{"compound": "Y5W2C7", "space_group": "Cmmm", "method": "r2SCAN", "volume-specific absorption cross-section σ_abs/V of a small sphere in H₂O (400–700 nm) [μm²/μm³]": 13, "volume-specific absorption cross-section σ_abs/V of a small sphere in H₂O (700–1350 nm) [μm²/μm³]": 6.2}
{"compound": "C12H14CoN4O6", "space_group": "No. 2", "method": "r2SCAN+rVV10 shifted to the HSE06 gap", "RI (long-wavelength limit)": 1.73, "electronic part of the relative permittivity (ε_el)": 3.00, "589 nm refractive index": 1.78, "long-wavelength refractive-index anisotropy": 0.389, "Δn(589 nm)": 0.440, "reciprocal dispersive power": 19}